Formula & Space group & System & Method & Remark & Thermoelectric power at 900 K and a carrier density of 1e+18 cm⁻³ [μV K⁻¹] & Thermoelectric power at 900 K and a carrier density of 1e+19 cm⁻³ [μV K⁻¹] & Thermoelectric power at 900 K and a carrier density of 1e+20 cm⁻³ [μV K⁻¹] & Thermoelectric power at 900 K and a carrier density of 1e+21 cm⁻³ [μV K⁻¹] \\
\hline
pyrite-type MgF$_{2}$ & - & valence-band holes & HSE06+SOC & The holes are so heavy that they may hop rather than move in bands, which the calculation assumes & 927 & 729 & 530 & 332 \\
Sr$_{3}$LaP$_{3}$ & P2$_{1}$3 & valence-band holes & r2SCAN+SOC & - & 637 & 440 & 247 & 80 \\